Simulation summary

[r2SCAN] Y2Pd3AgGa4 (P-4m2): interband ε_2 at 3 eV = 6.0, interband ε_2 at 5 eV = 6.2
[r2SCAN] YAsS (I4/mmm): interband ε_2 at 3 eV = 6.1, interband ε_2 at 5 eV = 9.5
[r2SCAN] Y4CTe2Se (P2/m): interband ε_2 at 3 eV = 5.7, interband ε_2 at 5 eV = 9.3
[r2SCAN] Ag7In2Sn2 (C2/m): interband ε_2 at 3 eV = 7.9, interband ε_2 at 5 eV = 2.9
[r2SCAN] Y3Ga4Al4 (Immm): interband ε_2 at 3 eV = 19, interband ε_2 at 5 eV = 6.9
[r2SCAN] InGa4Sn (P6/mmm): interband ε_2 at 0.5 eV = 55, interband ε_2 at 0.75 eV = 73, interband ε_2 at 1 eV = 50, interband ε_2 at 1.25 eV = 50, interband ε_2 at 1.5 eV = 45, interband ε_2 at 2 eV = 35
[r2SCAN] ScNiPdAu (I-4m2): interband ε_2 at 3 eV = 15, interband ε_2 at 5 eV = 7.0
[r2SCAN] TiAl2Si (I4/mmm): interband ε_2 at 3 eV = 26, interband ε_2 at 5 eV = 18
[r2SCAN] LaZn2Ge (P4/mmm): interband ε_2 at 0.5 eV = 29, interband ε_2 at 0.75 eV = 45, interband ε_2 at 1 eV = 46, interband ε_2 at 1.25 eV = 49, interband ε_2 at 1.5 eV = 39, interband ε_2 at 2 eV = 21
[r2SCAN] Zr4NiPd (Cmmm): interband ε_2 at 0.5 eV = 34, interband ε_2 at 0.75 eV = 49, interband ε_2 at 1 eV = 43, interband ε_2 at 1.25 eV = 34, interband ε_2 at 1.5 eV = 39, interband ε_2 at 2 eV = 23
[r2SCAN+rVV10] La8As3NSe4 (R-3m): interband ε_2 at 0.5 eV = 22, interband ε_2 at 0.75 eV = 12, interband ε_2 at 1 eV = 4.9, interband ε_2 at 1.25 eV = 2.5, interband ε_2 at 1.5 eV = 1.4, interband ε_2 at 2 eV = 1.2
[r2SCAN] SrAgZn11 (C2/m): interband ε_2 at 0.5 eV = 111, interband ε_2 at 0.75 eV = 71, interband ε_2 at 1 eV = 48, interband ε_2 at 1.25 eV = 35, interband ε_2 at 1.5 eV = 36, interband ε_2 at 2 eV = 26